First-principles data

1. ZnAg₂SiTe₄ [I-42m, no. 121], point defect V_{Ag} (q = 0), 32-atom cell, from the pure elements: GGA-PBEsol formation energy 0.2 eV
2. SnCdCuAgSe₄ [I-4, no. 82], point defect V_{Se} (q = 0), Se-rich: r²SCAN formation energy 1.8 eV
3. PtNbHfS₆ [P3m1, no. 156], point defect Pt_{Nb} (q = 0), 36-atom cell, from the pure elements: rVV10 formation energy 2.6 eV
4. CsCrVCl6 [P312], neutral Li interstitial, 27-atom cell, from the pure elements: WC (remark: doubtful: it includes the strain energy of another functional's geometry) formation energy -2.0 eV
5. Mg2ZrTiN4 [P2/m], neutral Ti vacancy, 48-atom cell, from the pure elements: GGA-PBEsol formation energy 10.5 eV
6. Ruddlesden–Popper FeSr₂O₃F, point defect V_{O} (q = 0), site 4f at 0.75 0.25 0.25, O-rich: r2SCAN+U formation energy 4.4 eV
7. Ir₃Ru₃V₂ [Pm, no. 6], point defect v_{Ir} (q = 0) (site 1 of 3), 32-atom cell, from the pure elements: PET-OMat-S (machine-learned potential) formation energy 2.7 eV
8. SnPb₃S₃Se [Cm, no. 8], point defect Pb_{Sn} (q = 0) (next to 6 S), 48-atom cell, from the pure elements: GGA-PBEsol formation energy -0.2 eV
9. Fe4AlSi3 [P4/mmm], neutral Fe vacancy, Fe-rich: r²SCAN formation energy 1.4 eV
10. La₅GeSe₄ [I4/m, no. 87], point defect Hᵢ (q = 0), 30-atom cell, from the pure elements: PET-MAD-S 1.6 (machine-learned potential) formation energy -0.2 eV
11. Ir₅Ge₇ [I4mm, no. 107], point defect Ir_{Ge} (q = 0) (5-fold site), 36-atom cell, Ge-rich: r²SCAN formation energy 3.8 eV
12. Cr2GaC [R-3m], neutral Cr vacancy, 28-atom cell, from the pure elements: MACE-MPA-0 (machine-learned potential) formation energy 2.2 eV
13. Au2Ag [I41/amd], neutral Au interstitial, 24-atom cell, Au-rich: N12 (remark: doubtful: it includes the strain energy of another functional's geometry) formation energy 4.1 eV
14. HgCd₄MgS₆ [Cm, no. 8], point defect V_{S} (q = 0) (site 4 of 6), 36-atom cell, from the pure elements: HSE formation energy 2.3 eV
15. Sr2AlNbO6 [I4/m], neutral O vacancy (site 2 of 2), 40-atom cell, from the pure elements: HSE (remark: doubtful: it includes the strain energy of another functional's geometry) formation energy 6.6 eV
16. Sn2Se3Te [Pm], neutral Se-on-Te antisite, 24-atom cell, from the pure elements: optB88-vdW (remark: doubtful: it includes the strain energy of another functional's geometry) formation energy -0.6 eV